Simulation summary

compound; symmetry; system; method; remark; result
yttrium oxyfluoride (YOF); P21/c, no. 14; F interstitial (F(i)); r2SCAN with HSE06 band edges; further charges may be stable; "no-phonon line energy for electron trapping by the defect in charge state 0 5.31 eV; relaxation energy for electron capture in charge state 0 1.26 eV; ⟨ħω⟩ (e⁻ capture, initial q = 0) 50 meV; lower bound on the Huang–Rhys factor S for electron capture in charge state 0 25.1; classical CC-diagram barrier to nonradiative electron trapping by a defect of charge 0 3.24 eV; peak photon energy emitted if electron capture by the 0 charge state is radiative 4.05 eV"
3R-molybdenum diselenide; -; H interstitial (H(i)); r2SCAN+rVV10 with HSE06 band edges; -; "zero-phonon transition energy for hole capture by the q = 0 defect 1.00 eV; Franck–Condon relaxation energy on hole trapping by the 0 charge state 0.06 eV; vertical emission energy for radiative hole capture by the 0 state 0.93 eV; emission bandwidth at room temperature for hole capture by a center of charge 0 0.14 eV"
ordered Ga0.5Al1.5O3; P-1, no. 2; N atom occupying an O lattice site (N(O)), site 2i at 0.26 0.51 0.0; r2SCAN with HSE06 band edges; -; "zero-phonon transition energy for hole capture by the q = -1 defect 3.30 eV; Franck–Condon relaxation energy on hole trapping by the -1 charge state 1.15 eV; mean phonon energy of the q → q + 1 hole-capture transition with q = -1 76 meV; lower bound on the HR factor for hole capture at charge -1 15.1; classical activation barrier to radiationless hole capture at a centre of charge -1 1.01 eV; vertical emission energy for radiative hole capture by the -1 state 2.15 eV"
ordered Ge0.5Si0.5O2; P3121, no. 152; O interstitial (O(i)); r2SCAN with HSE06 band edges; -; "zero-phonon transition energy for hole capture by the q = -1 defect 3.59 eV; Franck–Condon relaxation energy on hole trapping by the -1 charge state 2.40 eV; mean phonon energy of the q → q + 1 hole-capture transition with q = -1 32 meV; lower bound on the HR factor for hole capture at charge -1 74.7; classical activation barrier to radiationless hole capture at a centre of charge -1 0.15 eV; vertical emission energy for radiative hole capture by the -1 state 1.19 eV"
ε-silver vanadium oxide; C2/m, no. 12; vanadium interstitial; r2SCAN with HSE06 band edges; further charges may be stable; "zero-phonon transition energy for hole capture by the q = +4 defect 1.21 eV; Franck–Condon relaxation energy on hole trapping by the +4 charge state 0.69 eV; mean phonon energy of the q → q + 1 hole-capture transition with q = +4 67 meV; lower bound on the HR factor for hole capture at charge +4 10.3"
ZnRhF5; C2/c, no. 15; antisite Rh on the Zn sublattice (Rh(Zn)); r2SCAN with HSE06 band edges; further charges may be stable; "zero-phonon transition energy for hole capture by the q = 0 defect 1.78 eV; Franck–Condon relaxation energy on hole trapping by the 0 charge state 0.85 eV; mean phonon energy of the q → q + 1 hole-capture transition with q = 0 37 meV; classical activation barrier to radiationless hole capture at a centre of charge 0 0.26 eV; vertical emission energy for radiative hole capture by the 0 state 0.94 eV; emission bandwidth at room temperature for hole capture by a center of charge 0 0.53 eV"
Sr6YAl(BO3)6; R-3; Li on Sr's site; r2SCAN with HSE06 band edges; further charges may be stable; "no-phonon line energy for electron trapping by the defect in charge state 0 5.13 eV; relaxation energy for electron capture in charge state 0 1.36 eV; ⟨ħω⟩ (e⁻ capture, initial q = 0) 81 meV; lower bound on the Huang–Rhys factor S for electron capture in charge state 0 16.7; classical CC-diagram barrier to nonradiative electron trapping by a defect of charge 0 2.63 eV; peak photon energy emitted if electron capture by the 0 charge state is radiative 3.78 eV"
dithorium oxide phosphate (Th2O(PO4)2); Cmce, no. 64; N atom occupying an O lattice site (N(O)), site 16g at 0.17 0.18 0.42; r2SCAN with HSE06 band edges; -; "no-phonon line energy for electron trapping by the defect in charge state 0 4.46 eV; relaxation energy for electron capture in charge state 0 1.34 eV; ⟨ħω⟩ (e⁻ capture, initial q = 0) 75 meV; lower bound on the Huang–Rhys factor S for electron capture in charge state 0 17.9; classical CC-diagram barrier to nonradiative electron trapping by a defect of charge 0 1.81 eV; peak photon energy emitted if electron capture by the 0 charge state is radiative 3.12 eV"